Computed values

| Formula | Space group | Theory | Result |
|---|---|---|---|
| MoCaO₄ | P4/nbm | PET-OMAD-S (machine-learned potential) | cell volume V 151.5 Å³; number of atoms in the cell 12 |
| Pt₂NbS₂Se₄ | P3m1 | GFN1-xTB (tight binding) | unit cell volume 156.4 Å³; number of formula units Z 1 |
| InRh₄La | F4̄3m | DFT-r2SCAN | volume of the unit cell (24 atoms) 427.7 Å³; volume per atom 17.82 Å³ |
| Zn₂MgO₃ | P3m1 | vdW-DF-cx | cell volume 72.45 Å³; number of atoms in the cell 6 |
| AmNp₃O₈ | R3̄m | DFT-r2SCAN | unit-cell volume (hexagonal axes) 475.6 Å³; number of atoms in the cell 36 |
| half-Heusler MnNiSb | F4̄3m | DFT-PBE | volume of the unit cell (Z = 4) 206.4 Å³; volume per atom 17.20 Å³ |
| InAuZr | F4̄3m | PET-OMat-S (machine-learned potential) | unit cell volume 274.8 Å³; number of atoms in the cell 12 |
| Al₅ScIn₂N₈ | Cm | DFT-PBEsol | unit cell volume (32 atoms) 385.4 Å³ |
| KAg3In2 | Cmcm | DFT-r2SCAN | cell volume V (Z = 4) 615.8 Å³ |
| Ti₂ThO₆ | C2/m | DFT-r2SCAN | unit-cell volume (18 atoms) 232.0 Å³ |
| Ag₅Ca | P6/mmm | PET-OMAD-S (machine-learned potential) | conventional cell volume 120.3 Å³; number of atoms in the cell 6 |
| InAuMg₂ | P4/mmm | DFT-PBEsol | cell volume V 77.50 Å³; number of atoms in the cell 4 |